Zr11Sb18 (space group I-42d, #122) by r2SCAN → plasma energy 2.34 eV, rms electron group velocity at EF 4.26 ×10⁵ m/s, ρλ 41.9 ×10⁻¹⁶ Ω m², lowest plasma frequency ωp 0.88 eV, max. plasma freq. 2.79 eV, electrical resistivity times electron mean free path (ρ·λ) for transport along the best axis 29.4 ×10⁻¹⁶ Ω m²
Ga2AgBaGe (space group Imm2, #44) by r2SCAN → plasma energy 3.91 eV, rms electron group velocity at EF 6.91 ×10⁵ m/s, ρλ 22.9 ×10⁻¹⁶ Ω m², lowest plasma frequency ωp 3.21 eV, max. plasma freq. 4.55 eV, electrical resistivity times electron mean free path (ρ·λ) for transport along the best axis 17.4 ×10⁻¹⁶ Ω m²
Al3AuSr (space group I4mm, #107) by r2SCAN → plasma energy 5.47 eV, rms electron group velocity at EF 8.37 ×10⁵ m/s, ρλ 14.0 ×10⁻¹⁶ Ω m², lowest plasma frequency ωp 5.36 eV, max. plasma freq. 5.52 eV, electrical resistivity times electron mean free path (ρ·λ) for transport along the best axis 13.1 ×10⁻¹⁶ Ω m²
AuK4Rb2O (space group P1, #1) by r2SCAN → plasma energy 1.86 eV, rms electron group velocity at EF 3.99 ×10⁵ m/s, ρλ 57.2 ×10⁻¹⁶ Ω m², lowest plasma frequency ωp 1.65 eV, max. plasma freq. 2.06 eV, electrical resistivity times electron mean free path (ρ·λ) for transport along the best axis 48.1 ×10⁻¹⁶ Ω m²
ZrMnTlTe3 (space group Cmcm, #63) by r2SCAN+rVV10 → plasma energy 1.90 eV, rms electron group velocity at EF 3.37 ×10⁵ m/s, ρλ 48.8 ×10⁻¹⁶ Ω m², lowest plasma frequency ωp 1.28 eV, max. plasma freq. 2.26 eV, electrical resistivity times electron mean free path (ρ·λ) for transport along the best axis 32.8 ×10⁻¹⁶ Ω m²
Fe2MnCr (space group P4mm, #99) by r2SCAN → plasma energy 3.44 eV, rms electron group velocity at EF 3.05 ×10⁵ m/s, ρλ 15.3 ×10⁻¹⁶ Ω m², lowest plasma frequency ωp 3.25 eV, max. plasma freq. 3.80 eV, electrical resistivity times electron mean free path (ρ·λ) for transport along the best axis 14.8 ×10⁻¹⁶ Ω m²
InNi2MnN (space group P4/mmm, #123) by r2SCAN → plasma energy 3.20 eV, rms electron group velocity at EF 3.16 ×10⁵ m/s, ρλ 16.3 ×10⁻¹⁶ Ω m², lowest plasma frequency ωp 3.18 eV, max. plasma freq. 3.21 eV, electrical resistivity times electron mean free path (ρ·λ) for transport along the best axis 16.0 ×10⁻¹⁶ Ω m²
BiY6As2P3 (space group C2/m, #12) by r2SCAN → plasma energy 1.81 eV, rms electron group velocity at EF 5.49 ×10⁵ m/s, ρλ 86.3 ×10⁻¹⁶ Ω m², lowest plasma frequency ωp 1.74 eV, max. plasma freq. 1.94 eV, electrical resistivity times electron mean free path (ρ·λ) for transport along the best axis 77.5 ×10⁻¹⁶ Ω m²
InRu2Y2 (space group Immm, #71) by r2SCAN → plasma energy 3.76 eV, rms electron group velocity at EF 4.20 ×10⁵ m/s, ρλ 16.2 ×10⁻¹⁶ Ω m², lowest plasma frequency ωp 3.00 eV, max. plasma freq. 4.31 eV, electrical resistivity times electron mean free path (ρ·λ) for transport along the best axis 14.5 ×10⁻¹⁶ Ω m²
SnPtSrSi2 (space group I4mm, #107) by r2SCAN → plasma energy 4.84 eV, rms electron group velocity at EF 7.47 ×10⁵ m/s, ρλ 16.7 ×10⁻¹⁶ Ω m², lowest plasma frequency ωp 3.90 eV, max. plasma freq. 5.24 eV, electrical resistivity times electron mean free path (ρ·λ) for transport along the best axis 14.6 ×10⁻¹⁶ Ω m²
Al3VHf2 (space group R-3m, #166) by r2SCAN → plasma energy 1.39 eV, rms electron group velocity at EF 2.19 ×10⁵ m/s, ρλ 64.5 ×10⁻¹⁶ Ω m², lowest plasma frequency ωp 1.21 eV, max. plasma freq. 1.69 eV, electrical resistivity times electron mean free path (ρ·λ) for transport along the best axis 47.5 ×10⁻¹⁶ Ω m²
CuPdBa2P2 (space group P-6m2, #187) by r2SCAN → plasma energy 3.26 eV, rms electron group velocity at EF 6.53 ×10⁵ m/s, ρλ 31.8 ×10⁻¹⁶ Ω m², lowest plasma frequency ωp 0.18 eV, max. plasma freq. 3.99 eV, electrical resistivity times electron mean free path (ρ·λ) for transport along the best axis 21.2 ×10⁻¹⁶ Ω m²
NiAsSe (space group P21/c) by r2SCAN → plasma energy 3.65 eV, rms electron group velocity at EF 4.05 ×10⁵ m/s, ρλ 16.1 ×10⁻¹⁶ Ω m², lowest plasma frequency ωp 3.14 eV, max. plasma freq. 4.13 eV, electrical resistivity times electron mean free path (ρ·λ) for transport along the best axis 12.9 ×10⁻¹⁶ Ω m²
Cu5Pd2Si (space group Pbam, #55) by r2SCAN → plasma energy 5.00 eV, rms electron group velocity at EF 6.23 ×10⁵ m/s, ρλ 12.9 ×10⁻¹⁶ Ω m², lowest plasma frequency ωp 4.50 eV, max. plasma freq. 5.74 eV, electrical resistivity times electron mean free path (ρ·λ) for transport along the best axis 10.1 ×10⁻¹⁶ Ω m²
In3V4Ti2C3 (space group C2/c, #15) by r2SCAN → plasma energy 2.07 eV, rms electron group velocity at EF 1.96 ×10⁵ m/s, ρλ 26.6 ×10⁻¹⁶ Ω m², lowest plasma frequency ωp 1.90 eV, max. plasma freq. 2.17 eV, electrical resistivity times electron mean free path (ρ·λ) for transport along the best axis 24.4 ×10⁻¹⁶ Ω m²
Ca2In8Ga (space group P4/mmm) by r2SCAN → plasma energy 5.49 eV, rms electron group velocity at EF 8.52 ×10⁵ m/s, ρλ 15.0 ×10⁻¹⁶ Ω m², lowest plasma frequency ωp 4.93 eV, max. plasma freq. 5.75 eV, electrical resistivity times electron mean free path (ρ·λ) for transport along the best axis 14.4 ×10⁻¹⁶ Ω m²
Au5K (space group P6/mmm, #191) by r2SCAN → plasma energy 5.60 eV, rms electron group velocity at EF 10.7 ×10⁵ m/s, ρλ 17.4 ×10⁻¹⁶ Ω m², lowest plasma frequency ωp 4.98 eV, max. plasma freq. 6.67 eV, electrical resistivity times electron mean free path (ρ·λ) for transport along the best axis 12.7 ×10⁻¹⁶ Ω m²
Cu14InGa (space group P4/mmm) by r2SCAN → plasma energy 7.62 eV, rms electron group velocity at EF 9.66 ×10⁵ m/s, ρλ 8.49 ×10⁻¹⁶ Ω m², lowest plasma frequency ωp 7.61 eV, max. plasma freq. 7.63 eV, electrical resistivity times electron mean free path (ρ·λ) for transport along the best axis 8.34 ×10⁻¹⁶ Ω m²
In3Pt2ScY2 (space group Amm2, #38) by r2SCAN → plasma energy 3.88 eV, rms electron group velocity at EF 4.87 ×10⁵ m/s, ρλ 17.3 ×10⁻¹⁶ Ω m², lowest plasma frequency ωp 2.80 eV, max. plasma freq. 5.34 eV, electrical resistivity times electron mean free path (ρ·λ) for transport along the best axis 9.90 ×10⁻¹⁶ Ω m²
Ti2CuTe4 (space group Fd-3m, #227) by r2SCAN+rVV10 → plasma energy 1.64 eV, rms electron group velocity at EF 2.30 ×10⁵ m/s, ρλ 45.2 ×10⁻¹⁶ Ω m², transport spin polarisation 76 %
Pt6Fe5Cr (space group Cmmm, #65) by r2SCAN → plasma energy 4.72 eV, rms electron group velocity at EF 4.41 ×10⁵ m/s, ρλ 12.9 ×10⁻¹⁶ Ω m², lowest plasma frequency ωp 4.39 eV, max. plasma freq. 4.97 eV, electrical resistivity times electron mean free path (ρ·λ) for transport along the best axis 11.1 ×10⁻¹⁶ Ω m²
Zn2Hf2C (space group R-3m, #166) by r2SCAN → plasma energy 3.51 eV, rms electron group velocity at EF 5.23 ×10⁵ m/s, ρλ 22.1 ×10⁻¹⁶ Ω m², lowest plasma frequency ωp 2.35 eV, max. plasma freq. 3.96 eV, electrical resistivity times electron mean free path (ρ·λ) for transport along the best axis 17.9 ×10⁻¹⁶ Ω m²
Rh2La2GeSi (space group P4mm, #99) by r2SCAN → plasma energy 2.08 eV, rms electron group velocity at EF 2.91 ×10⁵ m/s, ρλ 36.0 ×10⁻¹⁶ Ω m², lowest plasma frequency ωp 2.06 eV, max. plasma freq. 2.09 eV, electrical resistivity times electron mean free path (ρ·λ) for transport along the best axis 34.2 ×10⁻¹⁶ Ω m²
Ni9LaSi2 (space group I4_1/amd, #141) by r2SCAN → plasma energy 2.70 eV, rms electron group velocity at EF 2.58 ×10⁵ m/s, ρλ 19.4 ×10⁻¹⁶ Ω m², lowest plasma frequency ωp 2.14 eV, max. plasma freq. 3.58 eV, electrical resistivity times electron mean free path (ρ·λ) for transport along the best axis 12.3 ×10⁻¹⁶ Ω m²